DFT results

1. 4H-SiC, doped with 10^19 cm⁻³ Al, grown at 1800 °C with anion share 1 and 10^−1 bar of hydrogen, annealed at 1200 °C: r²SCAN (remark: hydrogen from H2 or its compound with the anion, whichever gives it the lower chemical potential) log10 of the holes per cm³ 18.25, acceptor level 0.160 eV, log10 of the compensating charge per cm³ 12.61, supersaturation -1.03 eV